CaY₂Au₃ in P4/mmm was studied in DFT-PBEsol, where its mean density of states in a window of roughly ±0.4 eV centred on EF equals 0.614 states/eV per atom.